Calculations on Tl2Te3 (space group C2/c) with hybrid DFT (HSE06) yield a volume of the conventional unit cell (Z = 4) of 692.4 Å³. Calculations on MoTiSi$_{2}$ (space group #187) with DFT-PBE yield a volume of the conventional unit cell (4 atoms) of 59.94 Å³ and a volume per atom of 14.98 Å³. With DFT (r2SCAN), we obtain for Sc2Mg3Co3 (space group P4/mmm) a volume of the conventional unit cell of 135.9 Å³ and a number of atoms in the cell of 8. Calculations on NaScC$_{2}$O$_{6}$ (space group #148) with DFT (r2SCAN) yield a volume of the conventional unit cell (hexagonal axes) of 330.9 Å³ and a number of formula units Z of 3. With SG4, we obtain for Ge$_{4}$SeTe$_{3}$ (space group #8) a volume of the conventional unit cell (16 atoms) of 392.1 Å³. With DFT-PBEsol, we obtain for V$_{2}$Ti$_{3}$Ge$_{3}$ (space group #193) a volume of the conventional unit cell of 235.4 Å³ and a number of atoms in the cell of 16. With r²SCAN+rVV10, we obtain for Sm3TiSb5 (space group P63/mcm) a volume of the conventional unit cell (18 atoms) of 464.2 Å³. Calculations on Hg$_{2}$CdSTe$_{2}$ (space group #156) with DFT (LDA) yield a volume of the conventional unit cell of 179.7 Å³ and a number of formula units Z of 1. Calculations on Zn$_{15}$Sm$_{2}$Li$_{2}$ (space group #166) with DFT (r2SCAN) yield a volume of the conventional unit cell (hexagonal axes, 57 atoms) of 898.9 Å³ and a volume per atom of 15.77 Å³. With MS-PBEl, we obtain for InAg$_{2}$Au$_{3}$ (space group #187) a volume of the conventional unit cell of 107.8 Å³ and a number of formula units Z of 1. Calculations on trigonal ReMo3S4Se2Te2 (space group P3m1) with HSE06+D3(BJ) yield a volume of the conventional unit cell (Z = 1) of 225.9 Å³ and a volume per atom of 18.82 Å³. With r²SCAN+D4, we obtain for cadmium chloride (CdCl$_{2}$) (space group #166) a volume of the conventional unit cell (hexagonal axes) of 225.8 Å³ and a number of formula units Z of 3. Calculations on V$_{3}$CaO$_{4}$ (space group #51) with r²SCAN+U yield a volume of the conventional unit cell of 175.0 Å³ and a number of formula units Z of 2. Calculations on Al$_{3}$S$_{4}$ (space group #227) with DFT-PBEsol yield a volume of the conventional unit cell (56 atoms) of 999.8 Å³. Calculations on Ag3Cu3Ga2 (space group Pmmm) with DFT (r2SCAN) yield a volume of the conventional unit cell (8 atoms) of 116.6 Å³. Calculations on tungsten mononitride (WN) (space group #194) with SevenNet-0 (machine-learned potential) yield a volume of the conventional unit cell of 82.81 Å³ and a number of formula units Z of 4. With DFT (r2SCAN), we obtain for ScNiAl (space group P-62m) a volume of the conventional unit cell of 141.7 Å³ and a number of formula units Z of 3. With DFT-PBEsol, we obtain for Li$_{4}$OCl$_{2}$ (space group #139) a volume of the conventional unit cell of 182.1 Å³, a number of atoms in the cell of 14 and a volume per atom of 13.01 Å³. Calculations on BiSnAg$_{4}$ (space group #123) with r²SCAN+SOC yield a volume of the conventional unit cell of 125.9 Å³ and a number of atoms in the cell of 6. Calculations on In$_{2}$NaO$_{4}$ (space group #227) with DFT (r2SCAN) yield a volume of the conventional unit cell of 791.3 Å³ and a number of formula units Z of 8. With DFT (r2SCAN), we obtain for MnSiTe3 (space group P-31c) a volume of the conventional unit cell (Z = 4) of 573.8 Å³ and a volume per atom of 28.69 Å³. With r²SCAN+rVV10, we obtain for BaRh4P4 (space group P4/mmm) a volume of the conventional unit cell of 169.3 Å³ and a number of formula units Z of 1. Calculations on AgPH$_{2}$Se$_{2}$ (space group #12) with r²SCAN+rVV10 yield a volume of the conventional unit cell of 445.4 Å³, a number of formula units Z of 4 and a volume per atom of 18.56 Å³. Calculations on half-Heusler MgPtSb (space group F-43m) with r²SCAN+rVV10 yield a volume of the conventional unit cell (12 atoms) of 246.6 Å³. With DFT (r2SCAN), we obtain for lanthanum hafnate (La$_{2}$Hf$_{2}$O$_{7}$) (space group #12) a volume of the conventional unit cell (22 atoms) of 397.2 Å³. With PET-OMat-S+D3(BJ) (machine-learned potential), we obtain for Ga$_{3}$Se$_{2}$S (space group #156) a volume of the conventional unit cell of 281.4 Å³ and a number of atoms in the cell of 12. With DFT (r2SCAN), we obtain for Cd$_{2}$Y (space group #139) a volume of the conventional unit cell (Z = 2) of 144.3 Å³. With GFN1-xTB (tight binding), we obtain for B1 lead selenide a volume of the conventional unit cell of 207.8 Å³ and a number of formula units Z of 4. Calculations on Bi2SCl (space group R-3m) with r²SCAN+rVV10 yield a volume of the conventional unit cell (hexagonal axes, 24 atoms) of 732.2 Å³. With hybrid DFT (HSE06), we obtain for BiRb$_{2}$OF$_{5}$ (space group #107) a volume of the conventional unit cell (18 atoms) of 384.2 Å³ and a volume per atom of 21.34 Å³. With r²SCAN+rVV10, we obtain for AgC2Sb (space group P-1) a volume of the conventional unit cell of 1218 Å³ and a number of atoms in the cell of 72. With DFT-PBEsol, we obtain for monoclinic Na2CaPbO4 (space group P2/m) a volume of the conventional unit cell (Z = 1) of 107.3 Å³ and a volume per atom of 13.41 Å³.